Calculated properties

Task: estimate the HISS result for monoclinic CoB<sub>2</sub>O<sub>4</sub> [#15] (remark: not the ground state; doubtful: the run may have ended in a false, metastable or unconverged electronic or spin state).
Answer: lowest zone-centre optic mode frequency (negative when imaginary) -819.1 cm^-1

Task: estimate the r2SCAN+rVV10 result for monoclinic NaYCl<sub>4</sub> [#13].
Answer: occupation n_4d per Y atom 1.6, occupation n_3p per Cl atom 5.5 and occupied Cl 3p band center relative to the valence band maximum -1.28 eV

Q: What does HSE give for Mg<sub>Sb</sub> in schafarzikite-type MgSb<sub>2</sub>O<sub>4</sub> (remark: further charges may be stable)?
A: The (0/-1) charge transition level above the VBM is 0.81 eV and the (0/-1) charge transition level below the CBM is 2.62 eV.

Task: estimate the HSE06+D3 result for triclinic C<sub>10</sub>H<sub>6</sub>Se<sub>2</sub> [#2] ((001) in-plane biaxial strain of +2%, no out-of-plane cell relaxation).
Answer: theoretical direct gap E<sub>g</sub>,dir 3.276 eV

Q: What does r²SCAN give for trigonal LiVTeO<sub>6</sub> [#163]?
A: The basal-plane hole effective mass is 4.2 m_e and the effective mass of holes in the c direction is 2.8 m_e.

Task: estimate the r2SCAN+U result for langasite-type Sr<sub>3</sub>Fe<sub>3</sub>SbSi<sub>2</sub>O<sub>14</sub>.
Answer: rms thermal displacement of Si atoms parallel to c at 298 K 0.080 Å, root mean square atomic displacement (Si, ⊥ c, 298 K) 0.083 Å, rms thermal displacement of O atoms parallel to c at 298 K 0.105 Å and root mean square atomic displacement (O, ⊥ c, 298 K) 0.116 Å

Q: What does r2SCAN+rVV10 give for monoclinic RbHfSe3 [No. 12]?
A: The valence-band separation E<sub>v1</sub> − E<sub>v2</sub> is 1.25 eV.

Q: What does r²SCAN give for tetragonal La<sub>2</sub>MgIr<sub>4</sub>Ga<sub>3</sub> [#115]?
A: The La 5d PDOS at E<sub>F</sub> (states/eV/La atom) is 0.47, the La 4f PDOS at E<sub>F</sub> (states/eV/La atom) is 0.057, the Ir 5d PDOS at E<sub>F</sub> (states/eV/Ir atom) is 0.33, the Ga 4s PDOS at E<sub>F</sub> (states/eV/Ga atom) is 0.060 and the Ga 4p PDOS at E<sub>F</sub> (states/eV/Ga atom) is 0.34.

Q: What does r²SCAN give for rhombohedral YZr<sub>3</sub>Zn<sub>4</sub> [#166]?
A: The shear modulus G is 42.7 GPa, the Young's modulus is 112 GPa, the Poisson's ratio ν is 0.31, the D<sub>calc</sub> is 6.72 g/cm^3, the bulk modulus of elasticity is 98.1 GPa and the universal anisotropy index A^U is 1.6.

Task: estimate the r²SCAN result for orthorhombic ZrCo<sub>5</sub>P<sub>2</sub> [#71].
Answer: incompressibility 218 GPa

Q: What does HSE give for orthorhombic Gd<sub>2</sub>CuO<sub>4</sub> [#64]?
A: The theoretical min. direct gap is 3.15 eV.

Task: estimate the r2SCAN+rVV10 result for triclinic C<sub>18</sub>H<sub>2</sub>BrClF<sub>10</sub> [#2].
Answer: ΔH<sub>f</sub> -0.6 eV/atom